Computed values

La₂N₂Ta [P4/nmm] / DFT-r2SCAN / V/N: 18.7 Å3/atom
alpha-hafnium metal, at 4 GPa / DFT-PBEsol / lowest zone-centre optic mode frequency (negative when imaginary): 77.12 1/cm / 300 K lattice-scattering resistivity in the basal plane: 30.03 μΩ·cm / e-ph resistivity at 300 K (I ∥ c): 26.26 μΩ·cm / λ: 0.411 / electronic MFP λe (T = 300 K): 5.189 nm [lab value: Hf (P63/mmc) at ambient pressure: electron–phonon coupling constant = 0.34 (by McMillan's formula); Hf (hexagonal, P63/mmc) at ambient pressure: resistivity = 32 μΩ cm (single crystal, in the basal plane, 273 K), resistivity = 32.7 μΩ cm (single crystal, along c, 273 K)]
AgCl₂Rb [P4/mmm] / DFT-PBEsol (remark: doubtful: the cell and its end members may not have kept one structure) / mixing energy relative to RbCl and AgCl in the Fm3̄m structure: 166.4 meV per atom
BaInO2Cl [P4mm] / DFT-HSE06 / calculated lowest direct bandgap: 2.94 eV
CoF₆LiRb₂ [Fm3̄m] / r²SCAN+U / magnetization: 0.00 T / energy of the lowest non-ferromagnetic order relative to the ferromagnetic state: -1 meV per magnetic atom
cubic antiperovskite INa₃O, -1.2% biaxial strain in the (001) plane / DFT-PBE / static dielectric constant κ: 8.1
TaMo3 [Cmmm] / PET-MAD-S 1.6 (machine-learned potential) / ΔHf: -0.05 eV/atom
Al₂HfO₆Sr [P4/mmm], at 15 GPa / PW91 / calculated band gap: 2.22 eV
Li₃NO₃W [R3m] / DFT-r2SCAN / ΔHf: -1.96 eV/atom
CdF₅Ni [P1̄] / r²SCAN+U / V/N: 13.1 Å3/atom
AsGeNaO₅ [C2/c] / DFT-r2SCAN / ΔHf: -1.65 eV/atom
LiTaN2 [I41/amd] / r²SCAN+rVV10 / lowest optical phonon frequency: 53 1/cm / frequency of the highest optical mode at the Γ point (LO–TO splitting included): 806 1/cm
BaCu₂LaSb₂ [P3̄m1] / DFT-r2SCAN / ΔHf: -0.88 eV/atom
AlCuSc [P6̄2m] / PBEsol, at 300 K with vibrations / PBEsol volume at 300 K including vibrational effects: 16.40 Å3/atom
B₄EuOs₄ [P4₂/n] / DFT-r2SCAN / maximum magnetic moment on an individual atom: 6.55 μB / magnetization: 0.59 T / abs(P(EF)): 1 % / energy of the lowest non-ferromagnetic order relative to the ferromagnetic state: 5 meV per magnetic atom
B₂CsF₇ [Fmm2] / DFT-PBE / net magnetic moment μ: 0.00 μ_B/atom